Calculated properties

Ag2InAlTe4 (I-4), F on Te's site, in the growth that favours it most
functional: r2SCAN+rVV10 with HSE06 band edges
remark: further charges may be stable
charge-state +1 formation energy (E$_{F}$ at the VB maximum): 1.60 eV
charge-state 0 formation energy (E$_{F}$ at the VB maximum): 2.36 eV
charge-state -1 formation energy (E$_{F}$ at the VB maximum): 2.95 eV

zirconium fluoride (ZrF$_{4}$) (P2$_{1}$/c)
functional: r2SCAN
remark: without LO-TO splitting
highest optical phonon frequency at Γ: 650 cm⁻¹

Sc3SbTe3 (P21/m)
functional: r2SCAN+rVV10
K$_{0}$: 47 GPa

magnesium chromium oxide (MgCrO$_{4}$) (C2/m), (010) surface, terminated by 2 O (out of 6 O), with Mg, Cr, 4 O (out of 6 O) and Mg$_{2}$Cr$_{2}$O$_{4}$ beneath, from the bulk band edges
functional: HSE06
E$_{vac}$ − E$_{VBM}$: 8.2 eV

barium hafnium oxide (Ba$_{3}$Hf$_{2}$O$_{7}$) (I4/mmm)
functional: r2SCAN, with faces that a learned potential relaxed and DFT didn't
nanoparticle formation energy ΔE$_{f}$ at a size of 5 nm, using slab models relaxed only with a machine-learned interatomic potential: -3.378 eV/atom

niobium chromium silicide (Nb$_{4}$Cr$_{2}$Si$_{5}$) (Ibam)
functional: PBEsol
K$_{0}$: 213 GPa

sodium lead thorium telluride (Na$_{2}$Pb$_{3}$ThTe$_{6}$) (C2/m)
functional: r2SCAN+rVV10
abs(C$_{Q}$) for Th: 445 MHz
maximum thorium nuclear quadrupole resonance (NQR) frequency: 128 MHz

AsSe6IF6 (P2/c)
functional: r2SCAN+rVV10
convex hull distance ΔE$_{hull}$: 0.0 meV per atom
cohesive energy E$_{c}$: 3.06 eV/atom
crystallographic density D$_{x}$: 4.26 g/cm3
SOC-corrected formation energy: -1.205 eV/atom